Calculated properties

We ran r²SCAN on Ca2NiIrSn2 (Ibam) and found that its unsigned quadrupole coupling constant (QCC) of Ni is 12.8 MHz, its highest ν_NQR(Ni) is 6.39 MHz, its V_zz(Sn) is -1.23 ×10²¹ V/m² and its EFG asymmetry parameter η at the Sn site is 0.20.